Calculated properties

Task: estimate the r2SCAN meta-GGA result for SrSc7As4S4 [Pmmm].
Answer: bulk modulus 87 GPa

Task: estimate the r2SCAN meta-GGA result for rhombohedral PtTi3Te6 [R-3, #148].
Answer: bulk modulus 55 GPa

Task: estimate the r2SCAN meta-GGA result for tetragonal Ta5Rh4Pt [P4/mmm, #123].
Answer: bulk modulus 258 GPa

Q: What does r2SCAN meta-GGA give for rhombohedral Tl2SrCr2O8 [R-3m, #166]?
A: The bulk modulus is 40 GPa.

Task: estimate the r2SCAN+rVV10 result for Cu4MoO5 [I-4].
Answer: bulk modulus 41 GPa

Q: What does r2SCAN+rVV10 give for triclinic C2H13NO12Se2U [P-1, #2]?
A: The bulk modulus is 26 GPa.

Task: estimate the r2SCAN meta-GGA result for orthorhombic ZnAlF5·2H2O [Imma, #74].
Answer: bulk modulus 75 GPa

Task: estimate the DFT-LDA result for trigonal Ni3CuAl2 [P3m1, #156].
Answer: bulk modulus 178 GPa

Q: What does DFT (PBEsol) give for Mg2AsN3 [Cmc21]?
A: The bulk modulus is 137 GPa.

Q: What does r2SCAN+U give for rhombohedral Ni2CrTi3(PO4)6 [R3, #146]?
A: The bulk modulus is 146 GPa.

Task: estimate the r2SCAN meta-GGA result for tetragonal Ti4Ta7Mn [P4/mmm, #123].
Answer: bulk modulus 150 GPa

Task: estimate the r2SCAN meta-GGA result for trigonal Zn5SeS4 [P3m1, #156].
Answer: bulk modulus 75 GPa